DFT results

## BaNd2BeO5 (P2_1/c, No. 14)
r2SCAN shifted to the HSE06 gap results
remark: 4f levels left out
energy at which direct absorption first reaches 1 per micrometre: 5.85 eV
calculated absorption onset relative to the band gap: 0.43 eV
energy at which direct absorption first reaches 10 per micrometre: 6.25 eV
direct-transition absorption coefficient α(589 nm): 0.00 per μm
limiting efficiency of a 0.5-micrometre-thick solar cell based on the direct absorption spectrum: 0.0 %

## Ag2TiF6 (P42/mnm)
r2SCAN shifted to the HSE06 gap results
energy at which direct absorption first reaches 1 per micrometre: 4.23 eV
calculated absorption onset relative to the band gap: 0.01 eV
energy at which direct absorption first reaches 10 per micrometre: 4.37 eV
direct-transition absorption coefficient α(589 nm): 0.00 per μm
limiting efficiency of a 0.5-micrometre-thick solar cell based on the direct absorption spectrum: 0.0 %

## La2Fe2O5S2 (C2/m)
r2SCAN shifted to the HSE06 gap results
energy at which direct absorption first reaches 1 per micrometre: 3.30 eV
calculated absorption onset relative to the band gap: 0.37 eV
energy at which direct absorption first reaches 10 per micrometre: 3.67 eV
direct-transition absorption coefficient α(589 nm): 0.00 per μm
limiting efficiency of a 0.5-micrometre-thick solar cell based on the direct absorption spectrum: 2.2 %

## Rb3Pa2PuO9 (P-3m1, No. 164)
r2SCAN shifted to the HSE06 gap results
energy at which direct absorption first reaches 1 per micrometre: 2.88 eV
calculated absorption onset relative to the band gap: 0.02 eV
energy at which direct absorption first reaches 10 per micrometre: 3.61 eV
direct-transition absorption coefficient α(589 nm): 0.00 per μm
limiting efficiency of a 0.5-micrometre-thick solar cell based on the direct absorption spectrum: 3.2 %

## C16H12MnN8 (C2/c, No. 15)
r2SCAN+rVV10 shifted to the HSE06 gap results
energy at which direct absorption first reaches 1 per micrometre: 4.01 eV
calculated absorption onset relative to the band gap: 0.19 eV
energy at which direct absorption first reaches 10 per micrometre: 5.78 eV
direct-transition absorption coefficient α(589 nm): 0.00 per μm
limiting efficiency of a 0.5-micrometre-thick solar cell based on the direct absorption spectrum: 0.1 %

## BTO (BaTiO3) (C222_1, No. 20)
r2SCAN shifted to the HSE06 gap results
energy at which direct absorption first reaches 1 per micrometre: 4.00 eV
calculated absorption onset relative to the band gap: 0.40 eV
energy at which direct absorption first reaches 10 per micrometre: 4.33 eV
direct-transition absorption coefficient α(589 nm): 0.00 per μm
limiting efficiency of a 0.5-micrometre-thick solar cell based on the direct absorption spectrum: 0.1 %

## KCaBiBr6 (P-31c, No. 163)
r2SCAN+rVV10 shifted to the HSE06 gap results
energy at which direct absorption first reaches 1 per micrometre: 4.67 eV
calculated absorption onset relative to the band gap: 0.05 eV
energy at which direct absorption first reaches 10 per micrometre: 4.67 eV
direct-transition absorption coefficient α(589 nm): 0.00 per μm
limiting efficiency of a 0.5-micrometre-thick solar cell based on the direct absorption spectrum: 0.0 %

## Sr2(C2HO4)2(C2O4)·2H2O (P2_1/c, No. 14)
r2SCAN+rVV10 shifted to the HSE06 gap results
energy at which direct absorption first reaches 1 per micrometre: 5.24 eV
calculated absorption onset relative to the band gap: 0.69 eV
energy at which direct absorption first reaches 10 per micrometre: 6.25 eV
direct-transition absorption coefficient α(589 nm): 0.00 per μm
limiting efficiency of a 0.5-micrometre-thick solar cell based on the direct absorption spectrum: 0.0 %

## RbBeAsO4 (Pna21)
r2SCAN shifted to the HSE06 gap results
energy at which direct absorption first reaches 1 per micrometre: 6.86 eV
calculated absorption onset relative to the band gap: 0.84 eV
energy at which direct absorption first reaches 10 per micrometre: 7.29 eV
direct-transition absorption coefficient α(589 nm): 0.00 per μm
limiting efficiency of a 0.5-micrometre-thick solar cell based on the direct absorption spectrum: 0.0 %

## BaGe2F6 (C2/c, No. 15)
r2SCAN shifted to the HSE06 gap results
energy at which direct absorption first reaches 1 per micrometre: 5.90 eV
calculated absorption onset relative to the band gap: 0.15 eV
energy at which direct absorption first reaches 10 per micrometre: 5.99 eV
direct-transition absorption coefficient α(589 nm): 0.00 per μm
limiting efficiency of a 0.5-micrometre-thick solar cell based on the direct absorption spectrum: 0.0 %

## NaTeO2Br (P2_1/m, No. 11)
r2SCAN shifted to the HSE06 gap results
energy at which direct absorption first reaches 1 per micrometre: 3.82 eV
calculated absorption onset relative to the band gap: 0.51 eV
energy at which direct absorption first reaches 10 per micrometre: 3.88 eV
direct-transition absorption coefficient α(589 nm): 0.00 per μm
limiting efficiency of a 0.5-micrometre-thick solar cell based on the direct absorption spectrum: 0.2 %

## Ba(OCN)I (Pnma)
r2SCAN shifted to the HSE06 gap results
energy at which direct absorption first reaches 1 per micrometre: 5.78 eV
calculated absorption onset relative to the band gap: 0.12 eV
energy at which direct absorption first reaches 10 per micrometre: 5.97 eV
direct-transition absorption coefficient α(589 nm): 0.00 per μm
limiting efficiency of a 0.5-micrometre-thick solar cell based on the direct absorption spectrum: 0.0 %

## Rb2HfI4Br2 (I4/mmm, No. 139)
r2SCAN+rVV10 shifted to the HSE06 gap results
energy at which direct absorption first reaches 1 per micrometre: 3.34 eV
calculated absorption onset relative to the band gap: 0.28 eV
energy at which direct absorption first reaches 10 per micrometre: 3.52 eV
direct-transition absorption coefficient α(589 nm): 0.00 per μm
limiting efficiency of a 0.5-micrometre-thick solar cell based on the direct absorption spectrum: 2.2 %

## K3MgBr5 (I4/mcm, No. 140)
r2SCAN+rVV10 shifted to the HSE06 gap results
energy at which direct absorption first reaches 1 per micrometre: 5.11 eV
calculated absorption onset relative to the band gap: 0.32 eV
energy at which direct absorption first reaches 10 per micrometre: 6.36 eV
direct-transition absorption coefficient α(589 nm): 0.00 per μm
limiting efficiency of a 0.5-micrometre-thick solar cell based on the direct absorption spectrum: 0.0 %

## Sc(OH)I2·5H2O (P-1, No. 2)
r2SCAN+rVV10 shifted to the HSE06 gap results
energy at which direct absorption first reaches 1 per micrometre: 4.85 eV
calculated absorption onset relative to the band gap: 0.05 eV
energy at which direct absorption first reaches 10 per micrometre: 6.07 eV
direct-transition absorption coefficient α(589 nm): 0.00 per μm
limiting efficiency of a 0.5-micrometre-thick solar cell based on the direct absorption spectrum: 0.0 %

## C16H12N2O5Pb (C2/c, No. 15)
r2SCAN+rVV10 shifted to the HSE06 gap results
energy at which direct absorption first reaches 1 per micrometre: 3.64 eV
calculated absorption onset relative to the band gap: 0.44 eV
energy at which direct absorption first reaches 10 per micrometre: 4.18 eV
direct-transition absorption coefficient α(589 nm): 0.00 per μm
limiting efficiency of a 0.5-micrometre-thick solar cell based on the direct absorption spectrum: 0.8 %